DFT results

| Crystal | Symmetry | Functional | Remark | Result |
|---|---|---|---|---|
| rock-salt HfC | Fm-3m | DFT (r2SCAN) | - | volume of the unit cell 99.92 Å³; number of formula units Z 4 |
| HfRh | Cmcm, No. 63 | DFT (PBE) | - | unit cell volume 143.2 Å³; number of formula units Z 4; volume per atom 17.90 Å³ |
| RbC₁₀ | Im3̄, No. 204 | DFT (r2SCAN) | - | cell volume (Z = 12) 1554 Å³ |
| Ta2VSi6 | C222 | SevenNet-l3i5 (machine-learned potential) | - | conventional cell volume 254.4 Å³; number of formula units Z 2 |
| Ti₂CoGa₃ | P4/mmm, No. 123 | hybrid DFT (HSE06) | - | cell volume (Z = 1) 87.20 Å³ |
| Cu2ZnSnS4 | I-4 | DFT (PBE) | - | unit cell volume (Z = 2) 326.9 Å³ |
| Y₃GeN | Pm3̄m, No. 221 | DFT (r2SCAN) | - | unit cell volume 104.3 Å³; number of atoms in the cell 5 |
| InB₄As₅ | R3m, No. 160 | DFT (PBEsol) | - | unit cell volume (hexagonal axes, 30 atoms) 488.3 Å³ |
| PtAg₂Cu₄ | R3m, No. 160 | MACE-MPA-0 (machine-learned potential) | - | cell volume V (hexagonal axes, Z = 3) 302.6 Å³ |
| Pd₃In | P6₃/mmc, No. 194 | r2SCAN+rVV10 | - | unit cell volume 126.3 Å³; number of formula units Z 2 |
| MgNi₃C | Pm3̄m, No. 221 | B3LYP | - | cell volume V 55.70 Å³; number of formula units Z 1 |
| ordered CaMg₀.₅Zn₀.₅ | Cmcm, No. 63 | DFT (r2SCAN) | - | cell volume (16 atoms) 445.3 Å³ |
| FeCr₂S₄ | C2/m, No. 12 | HSE03 | - | cell volume (Z = 2) 187.9 Å³ |
| YCo₄B₄ | P4₂/nmc, No. 137 | DFT (r2SCAN) | - | cell volume 172.8 Å³; number of atoms in the cell 18 |
| La₂Cu₄Ge₃As | P4mm, No. 99 | DFT (r2SCAN) | - | conventional cell volume 181.4 Å³; number of atoms in the cell 10 |
| MgZnHf₄In₆ | C2/m, No. 12 | hybrid DFT (HSE06) | - | cell volume V 504.2 Å³; number of formula units Z 2 |
| cubic perovskite TlNiF₃ | - | DFT (r2SCAN) | - | unit cell volume (Z = 1) 67.83 Å³ |
| Ca₂HfGeO₆ | I4/m, No. 87 | MS2 | - | volume of the unit cell (Z = 2) 230.4 Å³; volume per atom 11.52 Å³ |
| InWN₃ | Pmc2₁, No. 26 | DFT (PBEsol) | - | unit cell volume 123.2 Å³; number of formula units Z 2 |
| InGaAl4P2As4 | Cm | hybrid DFT (HSE06) | - | unit cell volume (Z = 2) 549.5 Å³ |
| Sc₂InBN₄ | Cmmm, No. 65 | SevenNet-l3i5 (machine-learned potential) | - | unit cell volume (16 atoms) 175.8 Å³ |
| ordered Ta₀.₅Nb₀.₅N | Imm2, No. 44 | PET-OMAD-S (machine-learned potential) | - | unit cell volume 85.37 Å³; number of atoms in the cell 8 |
| InGaTe₂ | I4/mcm, No. 140 | DFT (r2SCAN) | doubtful: this method may have relaxed the cell to another structure than the given one | volume of the conventional unit cell 502.8 Å³; number of formula units Z 4 |
| Mg₂Zn₂SSe₃ | Cm, No. 8 | DFT (PBEsol) | - | unit cell volume (16 atoms) 374.2 Å³ |